| Crystal | Space group | System | Functional | Computed max. energy gap near EF [eV] | Computed energy separation between the highest filled and lowest empty states [eV] | Total spin moment per cell [Bohr magnetons] | Largest local magnetic moment (spin contribution) [Bohr magnetons] |
|---|---|---|---|---|---|---|---|
| Mg2ZnO3 | Cmmm, No. 65 | Au_Mg (site 1 of 3), site fraction 1/16 | HSE06 | 2.354 | 2.354 | 1 | 0.540 |